Computed values

LiLaO2 (P21/c); r2SCAN; mean Bader basin volume (Li): 3.1 Å³; mean Bader basin volume (La): 18.3 Å³; mean Bader basin volume (O): 15.5 Å³
C<sub>5</sub>H<sub>8</sub>N<sub>2</sub>O<sub>2</sub> (Pnma, no. 62); HSE06; calculated band gap: 3.79 eV
YCrMoO<sub>6</sub> (P-31c, no. 163); r2SCAN+U; site moments (Cr): 2.40 μB; site moments (Mo): 0.07 μB
Na<sub>2</sub>KPS<sub>4</sub> (I-42m, no. 121); r2SCAN; volume: 25.0 Å³ per atom
Hf<sub>3</sub>Cu<sub>2</sub>Zn<sub>4</sub> (C2/m, no. 12); r2SCAN; resistivity times mean free path along worst axis: 14.6 ×10⁻¹⁶ Ω m²
Ba2MnO3 (C2/c), (001) surface, ending in O over Ba, from the bulk band edges; HSE06; surface ionization energy: 4.09 eV
Na2TlPO4 (I-42m); DD-RSH-CAM; calculated widest gap near the Fermi level: 6.366 eV; calculated gap between filled and empty levels: 6.366 eV
CrMn<sub>2</sub>Co (P4/mmm, no. 123); r2SCAN; volume: 12.6 Å³ per atom
low-temperature monoclinic BiPO<sub>4</sub>, electron transport; r2SCAN+SOC; Seebeck coefficient at 900 K (doping 1e+18 per cm³): -743 μV/K; Seebeck coefficient at 900 K (doping 1e+19 per cm³): -545 μV/K; Seebeck coefficient at 900 K (doping 1e+20 per cm³): -348 μV/K; Seebeck coefficient at 900 K (doping 1e+21 per cm³): -160 μV/K
Pd2Pt2CoNi (P21/m), 2 + 2 superlattice; r2SCAN; density of states within about 0.4 eV of the Fermi level: 0.913 states/eV per atom; spin polarisation near the Fermi level: -60.02 %; largest spin moment on one atom: 2.289 μB
Ag<sub>3</sub>BiSe<sub>3</sub> (R-3, no. 148); r2SCAN+rVV10; bulk over shear modulus: 2.18; longitudinal sound speed: 2.83 km/s; transverse sound speed: 1.51 km/s; mean sound speed: 1.68 km/s; Debye temperature: 174 K; minimum lattice thermal conductivity: 0.39 W/(m K)
InIrCl<sub>6</sub> (C2, no. 5); HSE06; calculated band gap: 3.69 eV
cubic Au(110) deposited on rhombohedral KPrTe<sub>2</sub>(10-14); r2SCAN+rVV10 (remark: this method failed a lab check: work of separation); work of separation: 1.06 J/m²
NiP<sub>2</sub>O<sub>6</sub> (C2/c, no. 15); r2SCAN+U; rms displacement at 298 K (Ni, a): 0.074 Å; rms displacement at 298 K (Ni, b): 0.071 Å; rms displacement at 298 K (Ni, c): 0.073 Å; rms displacement at 298 K (P, a): 0.071 Å; rms displacement at 298 K (P, b): 0.068 Å; rms displacement at 298 K (P, c): 0.074 Å
Fe<sub>3</sub>Au<sub>2</sub> (I4/mmm, no. 139); r2SCAN; elastic constant (C11): 190 GPa; elastic constant (C12): 143 GPa; elastic constant (C13): 145 GPa; elastic constant (C33): 190 GPa; elastic constant (C44): 69.7 GPa; elastic constant (C66): 57.7 GPa
TbAl<sub>2</sub>Ge<sub>2</sub> (P-3m1, no. 164); r2SCAN; resistivity at 300 K (a): 13 μΩ cm; resistivity at 300 K (c): 110 μΩ cm
NaTlSnBr<sub>6</sub> (P-31c, no. 163); r2SCAN+rVV10; mean Bader basin volume (Na): 9.5 Å³; mean Bader basin volume (Tl): 32.5 Å³; mean Bader basin volume (Sn): 14.8 Å³; mean Bader basin volume (Br): 40.5 Å³
Cr<sub>2</sub>B<sub>9</sub>P<sub>13</sub> (R3m, no. 160); HSE06; calculated band gap: 0.83 eV
BaRhBiO<sub>6</sub> (P312, no. 149); PBEsol; volume: 16.2 Å³ per atom
Ta2Nb3Fe (Cmmm); r2SCAN; mean Bader charge (Ta): 0.14 e; mean Bader charge (Nb): 0.16 e; mean Bader charge (Fe): -0.77 e
La<sub>8</sub>CSe<sub>4</sub>S<sub>3</sub> (R-3m, no. 166); r2SCAN+rVV10; wavelength (dip in reflectance): 550 nm; reflectance (dip in reflectance): 12 %
CdTe (Pbca), (010) surface, 18.4 Å film; rVV10 (remark: doubtful: it includes the strain energy of another functional's geometry); surface energy: 0.26 J/m²
Ni(PF<sub>6</sub>)<sub>2</sub> (P-1, no. 2); r2SCAN+U+rVV10 shifted to the HSE06 gap; refractive index at long wavelengths: 1.44; electronic permittivity: 2.08; refractive index at 589 nm: 1.45; birefringence at long wavelengths: 0.002; birefringence at 589 nm: 0.002; Abbe number: 110
augelite Al<sub>2</sub>(PO<sub>4</sub>)(OH)<sub>3</sub>; r2SCAN; electrons per atom (filled shells, Al 3p): 0.7; band centre from the valence band top (filled shells, Al 3p): -4.41 eV; electrons per atom (filled shells, H 1s): 0.3; band centre from the valence band top (filled shells, H 1s): -6.19 eV; electrons per atom (filled shells, P 3p): 1.1; band centre from the valence band top (filled shells, P 3p): -5.19 eV
ScIrSb (F-43m, no. 216), Mössbauer signal from 121Sb nuclei; r2SCAN; isomer shift against InSb (Sb): 2.18 mm/s; quadrupole coupling (Sb): 0.00 mm/s
AgMo(SO<sub>4</sub>)<sub>2</sub> (C2/m, no. 12); r2SCAN+U; mean Bader charge (Ag): 0.81 e; mean Bader charge (Mo): 2.14 e; mean Bader charge (S): 4.09 e; mean Bader charge (O): -1.39 e
a-Se<sub>0.44</sub>Sb<sub>0.3</sub>Ge<sub>0.26</sub>; r2SCAN+rVV10 (remark: a learned potential made the glass); density: 5.168 g/cm³; Young's modulus: 27.202 GPa; mean coordination: 2.900; mean bond length: 2.592 Å; formation energy: -0.083 eV/atom
YMn₃Ga₉ (#12), on the lattice of YMn3Al9; PBEsol; calculated band gap: 0.00 eV
Be5Ti (P6/mmm); SevenNet-l3i5 (machine-learned potential); formation energy: -0.24 eV per atom
Ca3InN3 (Cmcm), at 300 K; r2SCAN; lattice thermal conductivity: 5.3 W/(m K); isotopically pure lattice thermal conductivity: 5.4 W/(m K); lattice thermal conductivity in 100 nm grains: 3.3 W/(m K); lattice thermal diffusivity: 2.6 mm²/s; isochoric heat capacity: 2.05 MJ/(m³ K); heat capacity weighted anharmonic linewidth percent of frequency: 2.1
PtCoO2 (R-3m), +1.5% biaxial strain in the (10-10) plane; HSE06; volume: 10.3 Å³ per atom
Sc<sub>2</sub>InAl (P4/mmm, no. 123); r2SCAN; interband ε2 (3 eV): 14; interband ε2 (5 eV): 9.9